DFT results

Calculations on Li15Ge4 (I-43d) with r2SCAN meta-GGA yield an electron phonon coupling lambda of 0.45, a three lowest branches share of lambda of 8 %, a superconducting temperature of 0.90 K, a superconducting temperature anisotropic of 1.1 K, a superconducting temperature by McMillan's formula of 1.1 K and a superconducting temperature by Allen and Dynes formula of 1.1 K.
Calculations on rhombohedral Ti<sub>3</sub>N (R-3c, no. 167) with r2SCAN meta-GGA yield an electron phonon coupling lambda of 0.56, a three lowest branches share of lambda of 20 %, a superconducting temperature of 3.6 K, a superconducting temperature anisotropic of 3.9 K, a superconducting temperature by McMillan's formula of 4.0 K and a superconducting temperature by Allen and Dynes formula of 4.1 K.